{"formula": "CsTaSe3", "sg": "P63/mmc", "xc": "HSEsol", "mass density [g/cc]": 6.18, "formation energy ΔE_cp relative to the most competing phases [meV/atom]": 24}
{"formula": "CsCaBi", "sg": "P-62m, #189", "xc": "HSEsol", "mass density [g/cc]": 5.08, "formation energy ΔE_cp relative to the most competing phases [meV/atom]": 236}
{"formula": "Na4Cu3MnO10(O2)", "sg": "P1, #1", "xc": "r2SCAN", "mass density [g/cc]": 3.04, "cohesive energy [eV atom⁻¹]": 3.76, "density of states at the Fermi level [per eV per atom]": 0.24}
{"formula": "SeO2", "sg": "P41212", "experiment": "SeO2 (selenolite, tetragonal, P42/mbc): density 4.161 g/cm³ (299 K, X-ray diffraction)", "xc": "r2SCAN+rVV10", "mass density [g/cc]": 4.41, "formation energy ΔE_cp relative to the most competing phases [meV/atom]": 54, "cohesive energy [eV atom⁻¹]": 3.50}